* K2MnSi3O8 (P1): r2SCAN+U electron effective mass m* 0.50 m0
* monoclinic calcium lanthanum nitride CaLa5N6 (C2/m): r²SCAN Ca 3d contribution to N(EF) in states per eV per Ca atom 0.045, La 5d contribution to N(EF) in states per eV per La atom 0.050, La 4f contribution to N(EF) in states per eV per La atom 0.023, N 2p contribution to N(EF) in states per eV per N atom 0.34
* β-Si3N4 (P6_3/m), boron-oxygen pair (B(Si)–O(i)): HSE06 (remark: the host may rearrange around B_Si–O_i(-3); B_Si–O_i can rearrange into a lower defect) ε(1-/3-) − Ev 3.06 eV, Ec − ε(1-/3-) 2.71 eV
* PbSiTe3 (C2/m): r2SCAN+rVV10 main component Vzz of the EFG tensor at Pb -15.2 ×10²¹ V/m², ηQ(Pb) 0.91, main component Vzz of the EFG tensor at Si -2.66 ×10²¹ V/m², ηQ(Si) 0.65
* Y11Mg9Ag4 (Cmmm): r²SCAN Y 4d contribution to N(EF) in states per eV per Y atom 1.34, Ag 4d contribution to N(EF) in states per eV per Ag atom 0.040
* Ba2IrZn (Amm2): r²SCAN bare conduction-electron plasma energy Ep 3.18 eV, minimum Drude plasma frequency over polarization directions 2.00 eV, lowest bulk plasmon energy 8.14 eV, absorptance averaged over the solar spectrum in the opaque limit 50 %, daylight transmittance of a 10 nm film 32 %, width of the hyperbolic region 0.00 eV
* tetragonal Sc-Pt-Zn compound Sc3Pt4Zn (P4/mmm): r²SCAN main component Vzz of the EFG tensor at Zn 1.11 ×10²¹ V/m², ηQ(Zn) 0.00, Zn quadrupolar coupling magnitude 3.28 MHz, highest nuclear quadrupole resonance frequency of zinc 0.983 MHz
* orthorhombic ordered Mg0.5Cd0.5Te (Pmn2_1), cadmium antisite on the tellurium site (CdTe), 2a position with (x, y, z) = (0, 0.08, 0.37): r2SCAN+rVV10 with HSE06 band edges (remark: further charges may be stable) ZPL position for hole capture by a center of charge 0 1.19 eV, relaxation energy E_rel (hole capture, initial charge 0) 0.57 eV, photoluminescence peak energy for radiative recombination of a valence-band hole with the defect in charge state 0 0.61 eV, emission FWHM at 300 K for hole capture in charge state 0 0.41 eV
* hexagonal Fe-Rh-Ir compound Fe3RhIr3 (P6_3/m): r²SCAN Fe 3d contribution to N(EF) in states per eV per Fe atom 0.62, Rh 4d contribution to N(EF) in states per eV per Rh atom 0.73, Ir 5d contribution to N(EF) in states per eV per Ir atom 0.64
* monoclinic Sr-Ag-Ga compound Sr3Ag4Ga2 (C2/m): r²SCAN real part of the dielectric constant at a wavelength of 633 nm -8.4, imaginary part of the dielectric function at 633 nm 14
* LiAlSi2O6 (C2/c): HSE06 calculated E_gap 7.54 eV
* trigonal Hf3CPN (P-3m1): r²SCAN (ρλ)_max (worst transport axis) 86.6 ×10⁻¹⁶ Ω m²